According to r2SCAN+rVV10, La$_4$NBrCl$_4$ [C2/m] has a formation energy of -2.23 eV/atom.
According to r2SCAN, the 119Sn Mössbauer effect in SrAg$_2$ZnSn [Imm2] has an isomer shift against CaSnO3 or SnO2 (Sn) of 1.97 mm/s, a quadrupole splitting (Sn) of 0.64 mm/s, a field gradient Vzz (Sn) of -7.11 ×10²¹ V/m² and a field gradient's asymmetry (Sn) of 0.72.